Calculated properties

Mn3Fe2Co2 (No. 69) was studied in PBEsol+DMFT, where its maximum long-time d-shell magnetic moment in the paramagnetic phase equals 3.341 Bohr magnetons and its largest instantaneous d-shell magnetic moment equals 3.555 Bohr magnetons. Within r²SCAN+rVV10, SrScP (No. 129) is found to have an EFG tensor eigenvalue Vzz for Sr of -4.26 ×10²¹ V/m², an asymmetry parameter η of the Sr EFG tensor of 0.00, a Sr NQCC (absolute value) of 31.4 MHz, a highest nuclear quadrupole resonance frequency of strontium of 5.24 MHz, an EFG tensor eigenvalue Vzz for Sc of 0.58 ×10²¹ V/m² and an asymmetry parameter η of the Sc EFG tensor of 0.00. Sc2CoNi3 (No. 166) was studied in r²SCAN, where its per-atom electron population of the occupied Sc(3d) states equals 2.0, its centroid of the occupied Sc 3d PDOS (EF = 0) equals -2.34 eV, its per-atom electron population of the occupied Co(3d) states equals 7.8, its centroid of the occupied Co 3d PDOS (EF = 0) equals -2.23 eV, its per-atom electron population of the occupied Ni(3d) states equals 8.8 and its centroid of the occupied Ni 3d PDOS (EF = 0) equals -2.26 eV. Within r²SCAN, Au3Ga (No. 44) is found to have a D(EF) with spin-orbit interaction of 0.30 per eV per atom. Within r²SCAN, Lu6FeSb2 (No. 189) is found to have an EFG tensor eigenvalue Vzz for Fe of 0.59 ×10²¹ V/m², an asymmetry parameter η of the Fe EFG tensor of 0.00, an EFG tensor eigenvalue Vzz for Sb of -2.05 ×10²¹ V/m², an asymmetry parameter η of the Sb EFG tensor of 0.00, a Sb NQCC (absolute value) of 26.9 MHz and a highest nuclear quadrupole resonance frequency of antimony of 8.07 MHz. NaCuZr2F11 (No. 2) was studied in r²SCAN+U, where its minimum Cu–F interatomic distance equals 1.91 Å, its minimum Zr–F interatomic distance equals 1.95 Å and its minimum Na–F interatomic distance equals 2.20 Å. Within HSE06, Na2CeF6 (No. 150) is found to have a calculated energy gap of 4.5 eV. Within r²SCAN, Na2CaLuF8 (No. 119) is found to have an average Bader charge of Na of 0.91 e, an average Bader charge of Ca of 1.70 e, an average Bader charge of Lu of 2.47 e and an average Bader charge of F of -0.75 e. Within r²SCAN, MnPtPaO6 (C2/c) is found to have a √⟨u²⟩ per Cartesian component for Mn at 298 K of 0.070 Å, a √⟨u²⟩ per Cartesian component for Pt at 298 K of 0.057 Å, a √⟨u²⟩ per Cartesian component for Pa at 298 K of 0.069 Å and a √⟨u²⟩ per Cartesian component for O at 298 K of 0.081 Å. Within r²SCAN+rVV10, Y2Br5 (No. 11) is found to have an energy above the hull (EAH) of 0.0 meV/atom, a cohesive energy Ec of 4.35 eV atom⁻¹ and a D_calc of 4.70 g/cc. Within r²SCAN + SOC, electrons in ErBi (Fm-3m) (remark: The undoped crystal's own electrons and holes change the coefficient by 10 μV/K or more up to 10²¹ per cm³ at 300 K, up to 10²¹ at 600 K and up to 10²¹ at 900 K, and the second set's often at heavier doping and lower temperature too. Those values hang on the overlap, and on giving electrons and holes the same relaxation time. r2SCAN can close a real gap. In the DFT code and without spin-orbit coupling, HSE06 gives these bands no gap) is found to have a thermopower S with 1e+18 carriers/cm³ at 900 K of -18 μV/K, a thermopower S with 1e+19 carriers/cm³ at 900 K of -18 μV/K, a thermopower S with 1e+20 carriers/cm³ at 900 K of -19 μV/K and a thermopower S with 1e+21 carriers/cm³ at 900 K of -24 μV/K. Within r²SCAN+SOC, WIr4Al3 (No. 123) is found to have a volume of 14 Å³/atom. Within r²SCAN+rVV10, Cu3Co4Ge2 (No. 164) is found to have a formation enthalpy of 0.1 eV atom⁻¹. Within r²SCAN+rVV10, a molybdenum trioxide (100)/magnesium antimonide (0001) junction is found to have an ideal work of separation of 1.16 J/m^2 and a minimum atom–atom distance between film and substrate of 1.95 Å. NaMn(SO4)2 (No. 12) was studied in r²SCAN+U, where its largest local spin moment inside an integration sphere equals 3.34 Bohr magnetons. Within r²SCAN+rVV10 and r²SCAN, iridium(III) bromide (IrBr3) (No. 12) is found to have a frequency ω of the strongest infrared-active mode of 224 1/cm, an intensity of the strongest infrared line of 31.0 km/mol, a total intensity of the IR-active modes of 81.0 km/mol and a maximum polar LO phonon wavenumber of 230 1/cm. a ScRh3(100)/tantalum carbide (100) junction was studied in r²SCAN+rVV10, where its ideal work of separation equals 3.90 J/m^2, its minimum atom–atom distance between film and substrate equals 2.07 Å and its junction contact potential equals 1.41 eV. A (010)-oriented surface of Sr5SnSe6 (No. 12) (t_film = 13.1 Å) was studied in LDA, where its calculated minimum direct band gap equals 2.305 eV. CaGa2I6 (R3) was studied in a photodiode's simulation (drift-diffusion, with HSE06's gap and AMSET on r²SCAN's bands), where its photodiode 3 dB bandwidth equals 0.63 GHz, its bandwidth-efficiency product equals 0.63 GHz, its saturation photocurrent per unit area equals 29.0 A/cm² and its quantum efficiency η at λ = 355 nm equals 100 %. RbMnZrS3 (No. 63) was studied in r²SCAN, where its N_3d(EF) of Mn in states/(eV·Mn atom) equals 0.29, its N_4d(EF) of Zr in states/(eV·Zr atom) equals 0.77 and its N_3p(EF) of S in states/(eV·S atom) equals 0.049. 121Sb Mössbauer spectroscopy of Ba2SnSbO6 (No. 225) was studied in r²SCAN, where its δ(Sb) relative to InSb equals 0.14 mm/s and its Sb quadrupole coupling constant equals 0.00 mm/s. Within r²SCAN, HfMoSb4 (Cm) is found to have a per-atom electron population of the occupied Hf(5d) states of 3.2, a centroid of the occupied Hf 5d PDOS (EF = 0) of -2.49 eV, a per-atom electron population of the occupied Mo(4d) states of 5.5, a centroid of the occupied Mo 4d PDOS (EF = 0) of -2.49 eV, a per-atom electron population of the occupied Sb(5s) states of 1.6 and a centroid of the occupied Sb 5s PDOS (EF = 0) of -9.64 eV. Within PET-OMat-S (machine-learned potential), Mg3CdO4 (Cmmm) is found to have a lowest optical phonon frequency at Γ (imaginary shown as negative) of 143.9 1/cm, an average lattice thermal conductivity at room temperature of 6.275 W m⁻¹ K⁻¹ and an average lattice thermal conductivity of the isotopically pure crystal at room temperature of 6.396 W m⁻¹ K⁻¹. Within HSE06, CdInSbTe (R3m) is found to have an optical dielectric constant of 10.1, a refractive index n of 3.17, an optical anisotropy Δn of 0.114, a sub-gap reflectivity R of 0.271 and an electronic polarizability volume of 24.9 Å³ per formula unit. CuAmOS (No. 129) was studied in r²SCAN, where its lightness in the CIE L*a*b* color space equals 55, its CIELAB a* equals -1, its b* equals -7 and its chroma C* equals 7. Within Boltzmann equation in r²SCAN, Ca3Hf2O7 (No. 36) is found to have a relative coherence contribution to the lattice thermal conductivity at room temperature (BTE, r2SCAN) of 15.02 %, a lattice thermal conductivity anisotropy ratio κ_max/κ_min at room temperature (BTE, r2SCAN) of 1.26, a lowest directional κL at room temperature (r2SCAN, phonon BTE) of 3.33 W m⁻¹ K⁻¹, an average phonon linewidth-to-frequency ratio at room temperature from the Boltzmann transport equation with r2SCAN of 2.23 %, an orientation-averaged phonon thermal conductivity at room temperature from r²SCAN Boltzmann transport calculations of 3.87 W m⁻¹ K⁻¹ and an average lattice thermal conductivity at room temperature for a grain size of 20 nm (r2SCAN) of 1.99 W m⁻¹ K⁻¹. Within r²SCAN with HSE06 band edges, chlorine incorporated on the oxygen sublattice in indium monoxide (InO) (No. 139) (in the growth regime where the defect forms most readily) is found to have a defect formation energy at the valence band maximum (q = 0) of 1.89 eV and a defect formation energy at the valence band maximum (q = -1) of 3.65 eV. Within r²SCAN + SOC, TiTeSe4 (No. 74) (remark: The undoped crystal's own electrons and holes change the coefficient by 10 μV/K or more up to 10¹⁸ per cm³ at 300 K, up to 10¹⁹ at 600 K and up to 10²⁰ at 900 K, and the second set's often at heavier doping and lower temperature too. Those values hang on the gap, and on giving electrons and holes the same relaxation time. r2SCAN usually makes a gap too narrow. HSE06 gives these bands a gap of 0.45 eV) is found to have an intrinsic Saa(300 K) of -102 μV/K, an intrinsic Saa(600 K) of -76 μV/K, an intrinsic Saa(900 K) of -40 μV/K, an undoped thermopower at room temperature with ∇T along b of 204 μV/K, an undoped thermopower at 600 K with ∇T along b of 134 μV/K and an undoped thermopower at 900 K with ∇T along b of 146 μV/K. Within r²SCAN, Hf10Ge7 (No. 162) is found to have a N_5d(EF) of Hf in states/(eV·Hf atom) of 0.63, a N_4s(EF) of Ge in states/(eV·Ge atom) of 0.006 and a N_4p(EF) of Ge in states/(eV·Ge atom) of 0.094. a bismuth telluride (0001)/rhombohedral indium monoselenide (0001) junction was studied in r²SCAN+rVV10, where its ideal work of separation equals 0.203 J/m^2, its minimum atom–atom distance between film and substrate equals 3.59 Å and its interface dipole barrier equals -0.0137 eV. Within r²SCAN + SOC, positive charge carriers (holes) in aluminum vanadate (AlVO4) (No. 82) is found to have a thermopower S with 1e+18 carriers/cm³ at room temperature of 779 μV/K, a thermopower S with 1e+19 carriers/cm³ at room temperature of 580 μV/K, a thermopower S with 1e+20 carriers/cm³ at room temperature of 382 μV/K and a thermopower S with 1e+21 carriers/cm³ at room temperature of 184 μV/K. Within r²SCAN+rVV10, Cs2TlCl3 (No. 167) is found to have an average Bader charge of Cs of 0.85 e, an average Bader charge of Tl of 0.73 e and an average Bader charge of Cl of -0.81 e.